Simulation summary

| Formula | Symmetry | System | Method | Remark | Result |
|---|---|---|---|---|---|
| La2Ag2O5 | C2/m | neutral Ag vacancy, Ag-rich | r²SCAN | - | energy of formation with atoms fixed at their unrelaxed positions 1.80 eV; ΔM_net 0.0 μ_B |
| La2YB10O19 | C2 | - | r²SCAN | - | spin polarisation of the current 100 % |
| iron gallium selenide (FeGa2Se4) | P-42m | at 300 K | r²SCAN | - | upper cut-off frequency enclosing 50% of the integrated spectral thermal conductivity κ(ω) for 100 nm grains 55 cm⁻¹; upper cut-off frequency enclosing 90% of the integrated spectral thermal conductivity κ(ω) for 100 nm grains 108 cm⁻¹ |
| MgPbAsP | I212121 | - | r²SCAN | - | m_e* 0.06 m₀ |
| calcium rhodium iridium boride (Ca2Rh3Ir2B4) | Fmmm | - | r²SCAN | - | DOS at the Fermi level (SOC included) 0.38 per eV per atom; cohesive energy E_c including the spin-orbit interaction 5.89 eV/atom |
| barium iron iridium oxide (Ba3FeIr2O9) | P63/mmc | - | r2SCAN+U | - | average on-site force constant of Ba 88 N/m; average on-site force constant of Fe 154 N/m; average on-site force constant of Ir 602 N/m; average on-site force constant of O 159 N/m |
| B2 FeRh | Pm-3m | dilute Se solute | r²SCAN | it replaces Fe | solution energy at the solubility limit 1.69 eV; volume change of the host lattice 2.7 Å³ per solute atom |
| LaNdS2F2 | P4mm | - | r²SCAN | - | energy separation between the two highest valence bands 0.00 eV |